DFT results

Calculations on CsTl3In2I6 in C2/m with r²SCAN+rVV10 yield an electrons per atom (filled shells, Cs 5p) of 6.0, a band centre from the valence band top (filled shells, Cs 5p) of -8.13 eV, an electrons per atom (filled shells, Tl 6s) of 2.0, a band centre from the valence band top (filled shells, Tl 6s) of -4.52 eV, an electrons per atom (filled shells, Tl 6p) of 0.9 and an electrons per atom (filled shells, In 5s) of 2.0.
With r²SCAN+rVV10, we obtain for C28H34 in P-1 an electrons per atom (filled shells, C 2p) of 3.1, a band centre from the valence band top (filled shells, C 2p) of -4.97 eV, an electrons per atom (filled shells, H 1s) of 0.7 and a band centre from the valence band top (filled shells, H 1s) of -5.12 eV.
Calculations on CsCu3TiSe4 in P21/m with r²SCAN+rVV10 yield an electrons per atom (filled shells, Se 4p) of 4.8 and a band centre from the valence band top (filled shells, Se 4p) of -3.24 eV.
With r2SCAN, we obtain for KSbIF3 in P-1 an electrons per atom (filled shells, K 3p) of 6.0, a band centre from the valence band top (filled shells, K 3p) of -12.28 eV, an electrons per atom (filled shells, Sb 5s) of 1.7, a band centre from the valence band top (filled shells, Sb 5s) of -6.77 eV, an electrons per atom (filled shells, Sb 5p) of 1.4 and a band centre from the valence band top (filled shells, Sb 5p) of -4.48 eV.
Calculations on ZrCoPtZn in F-43m with r2SCAN yield an electrons per atom (filled shells, Zr 4d) of 3.3, a band centre from the Fermi level (filled shells, Zr 4d) of -2.81 eV, an electrons per atom (filled shells, Co 3d) of 7.8, a band centre from the Fermi level (filled shells, Co 3d) of -2.08 eV, an electrons per atom (filled shells, Pt 5d) of 9.0 and a band centre from the Fermi level (filled shells, Pt 5d) of -3.98 eV.
With r2SCAN, we obtain for RhPtSb2 in P-3m1 an electrons per atom (filled shells, Rh 4d) of 8.5, a band centre from the Fermi level (filled shells, Rh 4d) of -2.84 eV, an electrons per atom (filled shells, Pt 5d) of 9.0, a band centre from the Fermi level (filled shells, Pt 5d) of -4.01 eV, an electrons per atom (filled shells, Sb 5s) of 1.7 and a band centre from the Fermi level (filled shells, Sb 5s) of -10.12 eV.
With r²SCAN+rVV10, we obtain for C31H16BF13N2 in P1 an electrons per atom (filled shells, N 2p) of 3.5, a band centre from the valence band top (filled shells, N 2p) of -5.55 eV, an electrons per atom (filled shells, F 2p) of 5.1 and a band centre from the valence band top (filled shells, F 2p) of -6.39 eV.
With r2SCAN, we obtain for Gd3Mg3HgIn2 in P-62m an electrons per atom (filled shells, In 5s) of 1.3, a band centre from the Fermi level (filled shells, In 5s) of -5.54 eV, an electrons per atom (filled shells, In 5p) of 2.9 and a band centre from the Fermi level (filled shells, In 5p) of -1.49 eV.
Calculations on SrZnSi in C2/m with r2SCAN yield an electrons per atom (filled shells, Zn 3d) of 10, a band centre from the Fermi level (filled shells, Zn 3d) of -7.81 eV, an electrons per atom (filled shells, Si 3p) of 3.8 and a band centre from the Fermi level (filled shells, Si 3p) of -2.92 eV.
Calculations on BiSn2S4 in R-3m with r²SCAN+rVV10 yield an electrons per atom (filled shells, Bi 6s) of 2.0, a band centre from the Fermi level (filled shells, Bi 6s) of -10.75 eV, an electrons per atom (filled shells, Bi 6p) of 2.3, an electrons per atom (filled shells, Sn 5s) of 1.7, a band centre from the Fermi level (filled shells, Sn 5s) of -5.94 eV and an electrons per atom (filled shells, Sn 5p) of 1.8.
Calculations on K3Na3N2O8 in Pbcn with r2SCAN yield an electrons per atom (filled shells, K 3p) of 6.0, a band centre from the valence band top (filled shells, K 3p) of -12.53 eV, an electrons per atom (filled shells, N 2p) of 1.6, a band centre from the valence band top (filled shells, N 2p) of -7.19 eV, an electrons per atom (filled shells, O 2p) of 4.8 and a band centre from the valence band top (filled shells, O 2p) of -2.19 eV.
With r²SCAN+rVV10, we obtain for C18H12BeN2O2S2 in Aea2 an electrons per atom (filled shells, N 2p) of 3.5, a band centre from the valence band top (filled shells, N 2p) of -5.46 eV, an electrons per atom (filled shells, H 1s) of 0.7, a band centre from the valence band top (filled shells, H 1s) of -6.38 eV, an electrons per atom (filled shells, C 2p) of 2.8 and a band centre from the valence band top (filled shells, C 2p) of -5.22 eV.
With r²SCAN+rVV10, we obtain for Cs3KZn2Cl8 in P-3m1 an electrons per atom (filled shells, Cl 3p) of 5.7 and a band centre from the valence band top (filled shells, Cl 3p) of -1.01 eV.
With r²SCAN+rVV10, we obtain for K2LaInI6 in R3 an electrons per atom (filled shells, K 3p) of 6.0, a band centre from the valence band top (filled shells, K 3p) of -13.45 eV, an electrons per atom (filled shells, La 5d) of 1.7, an electrons per atom (filled shells, La 4f) of 0.2, a band centre from the valence band top (filled shells, La 4f) of -1.48 eV and an electrons per atom (filled shells, In 5s) of 1.9.
Calculations on FeNi2Au in Pmmm with r2SCAN yield an electrons per atom (filled shells, Fe 3d) of 6.6, a band centre from the Fermi level (filled shells, Fe 3d) of -3.65 eV, an electrons per atom (filled shells, Ni 3d) of 8.8, a band centre from the Fermi level (filled shells, Ni 3d) of -2.16 eV, an electrons per atom (filled shells, Au 5d) of 9.7 and a band centre from the Fermi level (filled shells, Au 5d) of -5.00 eV.
With r2SCAN, we obtain for K3Bi2PaO9 in P-3m1 an electrons per atom (filled shells, Pa 6d) of 1.7, a band centre from the valence band top (filled shells, Pa 6d) of -2.74 eV, an electrons per atom (filled shells, Pa 5f) of 1.6, a band centre from the valence band top (filled shells, Pa 5f) of -1.70 eV, an electrons per atom (filled shells, O 2p) of 4.9 and a band centre from the valence band top (filled shells, O 2p) of -1.64 eV.
Calculations on pentahydrite (MgSO4·5H2O) with r²SCAN+rVV10 yield an electrons per atom (filled shells, H 1s) of 0.4, a band centre from the valence band top (filled shells, H 1s) of -6.79 eV, an electrons per atom (filled shells, S 3p) of 1.2, a band centre from the valence band top (filled shells, S 3p) of -5.74 eV, an electrons per atom (filled shells, O 2p) of 5.0 and a band centre from the valence band top (filled shells, O 2p) of -3.24 eV.
With r2SCAN, we obtain for W6Mn7 in R-3m an electrons per atom (filled shells, W 5d) of 5.0, a band centre from the Fermi level (filled shells, W 5d) of -2.70 eV, an electrons per atom (filled shells, Mn 3d) of 5.7 and a band centre from the Fermi level (filled shells, Mn 3d) of -2.69 eV.
Calculations on Sr3Au2Zn4 in C2/m with r2SCAN yield an electrons per atom (filled shells, Au 5d) of 9.8, a band centre from the Fermi level (filled shells, Au 5d) of -4.74 eV, an electrons per atom (filled shells, Zn 3d) of 10 and a band centre from the Fermi level (filled shells, Zn 3d) of -7.48 eV.
Calculations on Sc3Rh2PdGa3 in P-62m with r2SCAN yield an electrons per atom (filled shells, Ga 4s) of 1.2, a band centre from the Fermi level (filled shells, Ga 4s) of -6.66 eV, an electrons per atom (filled shells, Ga 4p) of 2.3 and a band centre from the Fermi level (filled shells, Ga 4p) of -2.81 eV.
With r2SCAN, we obtain for Ca4Ni in Pm-3m an electrons per atom (filled shells, Ni 3d) of 9.2 and a band centre from the Fermi level (filled shells, Ni 3d) of -1.51 eV.
Calculations on K3Ti2NbO8 in P-3m1 with r2SCAN yield an electrons per atom (filled shells, O 2p) of 4.9 and a band centre from the valence band top (filled shells, O 2p) of -1.87 eV.
Calculations on C12H8Br2CuN2O5 in P-1 with r²SCAN+rVV10 yield an electrons per atom (filled shells, N 2p) of 3.6, a band centre from the valence band top (filled shells, N 2p) of -5.35 eV, an electrons per atom (filled shells, H 1s) of 0.6, a band centre from the valence band top (filled shells, H 1s) of -6.36 eV, an electrons per atom (filled shells, Cu 3d) of 9.2 and a band centre from the valence band top (filled shells, Cu 3d) of -1.99 eV.
With r²SCAN+rVV10, we obtain for CaY5Te6 in C2/m an electrons per atom (filled shells, Y 4d) of 2.3, an electrons per atom (filled shells, Te 5s) of 1.6, a band centre from the Fermi level (filled shells, Te 5s) of -12.92 eV, an electrons per atom (filled shells, Te 5p) of 4.6 and a band centre from the Fermi level (filled shells, Te 5p) of -4.59 eV.
Calculations on K2Si2S5 in C2/c with r²SCAN+rVV10 yield an electrons per atom (filled shells, K 3p) of 6.0, a band centre from the valence band top (filled shells, K 3p) of -12.63 eV, an electrons per atom (filled shells, Si 3p) of 2.2, an electrons per atom (filled shells, S 3p) of 4.8 and a band centre from the valence band top (filled shells, S 3p) of -2.05 eV.
Calculations on Na2InNpSe4 in P2/m with r²SCAN+rVV10 yield an electrons per atom (filled shells, In 5s) of 1.0, a band centre from the Fermi level (filled shells, In 5s) of -6.55 eV, an electrons per atom (filled shells, In 5p) of 1.5, an electrons per atom (filled shells, Np 6d) of 2.0, an electrons per atom (filled shells, Np 5f) of 4.2 and a band centre from the Fermi level (filled shells, Np 5f) of -0.87 eV.
Calculations on C8H8Cl3N3O4S2 in P-1 with r²SCAN+rVV10 yield an electrons per atom (filled shells, C 2p) of 2.7, a band centre from the valence band top (filled shells, C 2p) of -5.68 eV, an electrons per atom (filled shells, H 1s) of 0.6, a band centre from the valence band top (filled shells, H 1s) of -7.13 eV, an electrons per atom (filled shells, O 2p) of 4.8 and a band centre from the valence band top (filled shells, O 2p) of -3.84 eV.
Calculations on V6AuGa in Pm-3 with r2SCAN yield an electrons per atom (filled shells, Ga 4p) of 2.8 and a band centre from the Fermi level (filled shells, Ga 4p) of -2.93 eV.
Calculations on NaYTe2 in R-3m with r²SCAN+rVV10 yield an electrons per atom (filled shells, Y 4d) of 1.8, an electrons per atom (filled shells, Te 5s) of 1.7, a band centre from the valence band top (filled shells, Te 5s) of -10.27 eV, an electrons per atom (filled shells, Te 5p) of 4.8 and a band centre from the valence band top (filled shells, Te 5p) of -1.83 eV.
With r²SCAN+rVV10, we obtain for Sn4SbTe7 in P-3m1 an electrons per atom (filled shells, Sn 5s) of 1.7, a band centre from the Fermi level (filled shells, Sn 5s) of -6.67 eV, an electrons per atom (filled shells, Sn 5p) of 2.2, an electrons per atom (filled shells, Sb 5s) of 1.9, a band centre from the Fermi level (filled shells, Sb 5s) of -8.91 eV and an electrons per atom (filled shells, Sb 5p) of 2.8.
Calculations on Li3Au4Al in I4/mmm with r2SCAN yield an electrons per atom (filled shells, Au 5d) of 9.8, a band centre from the Fermi level (filled shells, Au 5d) of -4.87 eV, an electrons per atom (filled shells, Al 3p) of 2.6 and a band centre from the Fermi level (filled shells, Al 3p) of -4.05 eV.
Calculations on C9H7BN10 in P-1 with r²SCAN+rVV10 yield an electrons per atom (filled shells, C 2p) of 2.8, a band centre from the valence band top (filled shells, C 2p) of -4.74 eV, an electrons per atom (filled shells, H 1s) of 0.7, a band centre from the valence band top (filled shells, H 1s) of -5.67 eV, an electrons per atom (filled shells, B 2p) of 1.6 and a band centre from the valence band top (filled shells, B 2p) of -7.43 eV.